Calculated properties

NbTeSe (P3m1) was studied in r²SCAN+rVV10, where its nearest neighbours (Nb–Se) equals 2.60 Å and its nearest neighbours (Nb–Te) equals 2.80 Å. Within r²SCAN+U, monoclinic Rb3Cu2PdF9 (C2, monoclinic) is found to have a nearest neighbours (Cu–F) of 1.89 Å, a nearest neighbours (Pd–F) of 2.12 Å and a nearest neighbours (Rb–F) of 2.85 Å. rhombohedral Ag2CdGeCl6 (R3, rhombohedral) was studied in r²SCAN+rVV10, where its nearest neighbours (Cd–Cl) equals 2.59 Å, its nearest neighbours (Ge–Cl) equals 2.61 Å and its nearest neighbours (Ag–Cl) equals 2.62 Å. Y6IrAg5 (Cmmm) was studied in r2SCAN meta-GGA, where its nearest neighbours (Y–Ir) equals 2.99 Å and its nearest neighbours (Y–Ag) equals 3.04 Å. Within r2SCAN meta-GGA, monoclinic copper(II) hydrogen selenite (Cu(HSeO3)2) (P2_1/c, monoclinic) is found to have a nearest neighbours (H–O) of 1.00 Å, a nearest neighbours (Se–O) of 1.68 Å and a nearest neighbours (Cu–O) of 1.94 Å. Within r²SCAN+rVV10, monoclinic RbNaAgP (P2_1/m, monoclinic) is found to have a nearest neighbours (Ag–P) of 2.45 Å, a nearest neighbours (Na–P) of 2.88 Å and a nearest neighbours (Rb–P) of 3.36 Å. Within r²SCAN+rVV10, monoclinic PbLaO2(NO3) (Cm, monoclinic) is found to have a nearest neighbours (N–O) of 1.24 Å, a nearest neighbours (La–O) of 2.28 Å and a nearest neighbours (Pb–O) of 2.34 Å. Within r²SCAN+rVV10, monoclinic K2SrMgBr6 (P2_1/c, monoclinic) is found to have a nearest neighbours (Mg–Br) of 2.67 Å, a nearest neighbours (Sr–Br) of 3.00 Å and a nearest neighbours (K–Br) of 3.25 Å. Within r2SCAN meta-GGA, trigonal CaPt6B4 (P-3m1, trigonal) is found to have a nearest neighbours (B–B) of 1.90 Å, a nearest neighbours (Pt–B) of 2.15 Å and a nearest neighbours (Ca–Pt) of 3.33 Å. Within r2SCAN meta-GGA, BaLa2Ir (R-3m) is found to have a nearest neighbours (La–Ir) of 2.88 Å and a nearest neighbours (Ba–Ba) of 4.29 Å. cubic Zr4Rh7Ga6 (Im-3m, cubic) was studied in r2SCAN meta-GGA, where its nearest neighbours (Rh–Ga) equals 2.55 Å and its nearest neighbours (Zr–Rh) equals 2.89 Å. Within r2SCAN meta-GGA, orthorhombic Ca2NbWN5 (Cmc2_1, orthorhombic) is found to have a nearest neighbours (W–N) of 1.80 Å, a nearest neighbours (Nb–N) of 1.85 Å and a nearest neighbours (Ca–N) of 2.41 Å.